Computed values

formula  space group  case  method  result
RuTiSc  P-62m  -  PBEsol  lowest zone-center optical phonon frequency (negative if imaginary) 84.32 1/cm
In<sub>2</sub>RuFeSc<sub>2</sub>  Amm2  +2.4% uniaxial strain along [100]  PBEsol  lowest zone-center optical phonon frequency (negative if imaginary) 107.2 1/cm
In<sub>2</sub>Ba  Imma  -  r2SCAN  lowest zone-center optical phonon frequency (negative if imaginary) 61.82 1/cm
Rh<sub>4</sub>TiHf<sub>3</sub>Sb<sub>4</sub>  P-43m  -  HSE06  lowest zone-center optical phonon frequency (negative if imaginary) 105.6 1/cm
AgAcPb2Se4  I4/mmm  -  SevenNet-l3i5 (machine-learned potential)  lowest zone-center optical phonon frequency (negative if imaginary) -45.71 1/cm
TaSiC2  R3m  -  SevenNet-0 (machine-learned potential)  lowest zone-center optical phonon frequency (negative if imaginary) 142.9 1/cm
SnPtS4  Imma  -  PET-OMat-S (machine-learned potential)  lowest zone-center optical phonon frequency (negative if imaginary) 73.64 1/cm
AlPd<sub>2</sub>Ta  P4/mmm  +2% biaxial strain in the (001) plane, other dimensions held  HSE06  lowest zone-center optical phonon frequency (negative if imaginary) 106.7 1/cm
In<sub>4</sub>As<sub>2</sub>PSb  I-4  -1% biaxial strain in the (001) plane  PBEsol  lowest zone-center optical phonon frequency (negative if imaginary) 46.09 1/cm
Y2In3Al3  Pmmm  -  PBEsol  lowest zone-center optical phonon frequency (negative if imaginary) 78.45 1/cm; electron-phonon interaction constant lambda 0.355; electronic MFP λ<sub>e</sub> (T = 300 K) 11.50 nm
Al<sub>3</sub>Ga<sub>2</sub>P<sub>3</sub>Sb<sub>2</sub>  R3m  on the lattice of Ga2Al3P3As2  PBEsol  lowest zone-center optical phonon frequency (negative if imaginary) 22.15 1/cm
MoSi2-type PdTi<sub>2</sub>  I4/mmm  -  PBEsol  lowest zone-center optical phonon frequency (negative if imaginary) 158.1 1/cm